antiperovskite Sr₃BiN / r2SCAN+rVV10 / Bi 6s electron count per atom (filled states): 1.8 / centre of gravity of the occupied Bi 6s states with respect to the top of the valence band: -10.32 eV / Bi 6p electron count per atom (filled states): 4.9 / centre of gravity of the occupied Bi 6p states with respect to the top of the valence band: -1.82 eV / N 2p electron count per atom (filled states): 4.9 / centre of gravity of the occupied N 2p states with respect to the top of the valence band: -1.23 eV
TaV₃Pd₄ (Pmm2, #25) / PET-OMAD-S (machine-learned potential) (remark: doubtful) / configurational energy (I4mm ordering taken as zero): -10.10 meV/atom
Ce₄CNH₂ (P2/m, #10) / DFT-r2SCAN / magnetic moment: 0.00 μ_B/atom
Sr₃Ta₄O₁₂(310) (Im-3m, #229) / DFT-r2SCAN / γ_surf: 1.27 J/m2